DFT results

| Formula | Space group | Method | Result |
|---|---|---|---|
| tetragonal YMg4Au5 | P4/mmm | DFT (r2SCAN) | N_4d(EF) of Y in states/(eV·Y atom) 0.80; N_5d(EF) of Au in states/(eV·Au atom) 0.061 |
| cubic neodymium bismuthide (NdBi) | Fm-3m | r²SCAN+rVV10 | N_5d(EF) of Nd in states/(eV·Nd atom) 0.14; N_6s(EF) of Bi in states/(eV·Bi atom) 0.00; N_6p(EF) of Bi in states/(eV·Bi atom) 0.096 |